Computed values

At the DFT-r2SCAN level, BaPdCuIn (space group R3m) shows an electric field gradient V_zz at Ba of -12.1 ×10²¹ V/m², a quadrupole asymmetry parameter for barium of 0.00, a Ba quadrupolar coupling magnitude of 69.3 MHz, a position of the highest-frequency peak in the barium NQR spectrum of 34.6 MHz, an electric field gradient V_zz at Pd of 11.1 ×10²¹ V/m² and a quadrupole asymmetry parameter for palladium of 0.00.
At the r²SCAN+rVV10 level, CsLiBeI4 (cesium lithium beryllium iodide) (space group P21/m, #11) shows an electric field gradient V_zz at Cs of -1.76 ×10²¹ V/m², a quadrupole asymmetry parameter for cesium of 0.29, a Cs quadrupolar coupling magnitude of 0.146 MHz, a position of the highest-frequency peak in the cesium NQR spectrum of 0.031 MHz, an electric field gradient V_zz at Li of -0.084 ×10²¹ V/m² and a quadrupole asymmetry parameter for lithium of 0.76.
At the DFT-r2SCAN level, MoNi2Ir (space group Pnma) shows an electric field gradient V_zz at Mo of 3.20 ×10²¹ V/m², a quadrupole asymmetry parameter for molybdenum of 0.53, a Mo quadrupolar coupling magnitude of 1.70 MHz and a position of the highest-frequency peak in the molybdenum NQR spectrum of 0.487 MHz.
According to DFT-r2SCAN, CaAg2ZrF8 (space group Pmmm) has an electric field gradient V_zz at Ag of -4.46 ×10²¹ V/m², a quadrupole asymmetry parameter for silver of 0.91, an electric field gradient V_zz at Ca of -3.48 ×10²¹ V/m², a quadrupole asymmetry parameter for calcium of 0.76, a Ca quadrupolar coupling magnitude of 3.44 MHz and a position of the highest-frequency peak in the calcium NQR spectrum of 0.692 MHz.